DFT results

Calculations on AuCeOS (Cmme, no. 67) with r²SCAN (remark: another spin order may be lower) yield a net magnetic moment of 0.95 μB/formula unit.